TiAu5 in Cmmm, #65; r2SCAN; longest distance from Ti to its first shell of neighbours: 2.918 Å
Fm-3m CdO(100) on I41/amd In2S3(001); r2SCAN+rVV10; work of separation: 0.87 J/m²; shortest distance across: 2.23 Å; interface dipole: -1.51 eV
Ti2AuSi2 in P4/mbm; r2SCAN; interband ε2 (0.5 eV): 41; interband ε2 (0.75 eV): 32; interband ε2 (1 eV): 28; interband ε2 (1.25 eV): 27; interband ε2 (1.5 eV): 24; interband ε2 (2 eV): 22
MgLa3Mn in Pm-3m, #221; r2SCAN; energy of formation: 0.19 eV/atom
GaAl2P2N in Imm2, #44; PET-OMat-S (machine-learned potential); bulk modulus: 100 GPa
LuNiC2 in Amm2, #38; r2SCAN; wavelength (dip in reflectance): 420 nm; reflectance (dip in reflectance): 32 %
RbKGeI4 in I4mm, #107; r2SCAN+rVV10; quadrupole coupling size (K): 0.977 MHz; highest NQR line (K): 0.489 MHz; field gradient Vzz (Ge): 1.37 ×10²¹ V/m²; field gradient's asymmetry (Ge): 0.00; quadrupole coupling size (Ge): 6.51 MHz; highest NQR line (Ge): 1.09 MHz
Cs2HgOH in P21/m, #11; HSE06; calculated band gap: 0.00 eV
Sc4Mg3Zn in P4/mmm, #123; r2SCAN; field gradient Vzz (Zn): -0.72 ×10²¹ V/m²; field gradient's asymmetry (Zn): 0.00; quadrupole coupling size (Zn): 2.13 MHz; highest NQR line (Zn): 0.639 MHz
PtCoO2 (0001) deposited on AuZn (110), lattice match 3; r2SCAN+rVV10; work of separation: 4.51 J/m²; shortest distance across: 2.47 Å; contact potential: 0.228 eV
LaBiCu2O2Se2 in P4mm, Ni on Cu's site, in the growth that favours it most; r2SCAN with HSE06 band edges; formation energy with Fermi level at valence band top (charge +1): -0.07 eV; formation energy with Fermi level at valence band top (charge 0): 0.76 eV; formation energy with Fermi level at valence band top (charge -1): 2.06 eV
AgAlSnS4 in I-4, #82; r2SCAN+rVV10; volume: 23.6 Å³/atom
Ti2PS2 in R-3m, #166; r2SCAN+rVV10; absorption of a small sphere in water (400 to 700 nm): 13 μm²/μm³; absorption of a small sphere in water (700 to 1350 nm): 8.1 μm²/μm³
GdAl3(BO3)4 in R32, 155Gd Mössbauer spectrum; r2SCAN; isomer shift against a source in SmPd3 (Gd): 0.54 mm/s; quadrupole coupling (Gd): -4.30 mm/s; field gradient Vzz (Gd): -9.78 ×10²¹ V/m²; field gradient's asymmetry (Gd): 0.00
sodium thallide (NaTl) in Fd-3m, #227; r2SCAN; reflectance (450 nm): 64 %; reflectance (550 nm): 69 %; reflectance (633 nm): 74 %; reflectance (650 nm): 75 %
YZr4N4 in I4/m; r2SCAN; net moment: 0.00 μB/atom
SbTe in P-3m1, #164; HSE06; calculated band gap with spin-orbit coupling: 0.00 eV
TmCu4Ag in F-43m, #216; r2SCAN; states at the Fermi level: 0.56 per eV per atom
IrRh2P3I5Cl in Cm; vdW-DF2; energy of formation: -0.48 eV/atom
MgFe4Al8 in I4/mmm, #139; r2SCAN; mean Bader basin volume (Mg): 6.1 Å³; mean Bader basin volume (Fe): 21.9 Å³; mean Bader basin volume (Al): 11.6 Å³
β-tellurium dioxide; r2SCAN+rVV10; elastic constant (C44): 19.6 GPa; elastic constant (C55): 13.5 GPa; elastic constant (C66): 13.7 GPa
ZrIr2Pt in P4/mmm, #123; r2SCAN; volume: 15.7 Å³/atom
Ba2BiInSe5 in Cmc21, #36; r2SCAN + spin-orbit coupling; undoped conductivity over relaxation time (900 K): 0.0019 ×10¹⁸ per Ω m s
Ag3InHfO5 in P2/c, #13; r2SCAN; volume: 14.9 Å³/atom
Pd3Cu3B in Fd-3m, #227; r2SCAN; permittivity at 633 nm (ε1): -3.1; permittivity at 633 nm (ε2): 21
NiCo(TeO3)2 in C2, #5; r2SCAN+U; elastic constant (C11): 121 GPa; elastic constant (C12): 45.9 GPa; elastic constant (C13): 38.5 GPa; elastic constant (C22): 40.9 GPa; elastic constant (C23): 38.9 GPa; elastic constant (C33): 113 GPa
AgSnGe2Te4 in P2/m, #10; HSE06; density of states within about 0.2 eV of the Fermi level: 0.340 states/eV per atom
yttrium orthoaluminate (100) with an aluminum (111) overlayer; r2SCAN+rVV10 with HSE06 band edges (remark: this method failed a lab check: a barrier's change between two metals on one substrate); electron barrier: 2.63 eV; hole barrier: 4.73 eV
FrRa2Zn2F9 in R3m, #160; r2SCAN; energy above hull: 15 meV/atom; density: 7.20 g/cm³; formation energy with spin-orbit coupling: -3.288 eV/atom
LaYGe2 in Pmc21, #26; r2SCAN; elastic constant (C44): 42.3 GPa; elastic constant (C55): 73.8 GPa; elastic constant (C66): 41.9 GPa
phosgenite-type lead bromocarbonate; r2SCAN; bulk over shear modulus: 2.92; longitudinal sound speed: 3.03 km/s; transverse sound speed: 1.47 km/s; mean sound speed: 1.65 km/s; Debye temperature: 181 K; minimum lattice thermal conductivity: 0.45 W/(m K)
Ta4V2C3 in P3m1, #156, with the lattice vectors of Ta4Nb2C3; HSE12s+SOC; calculated band gap: 0.00 eV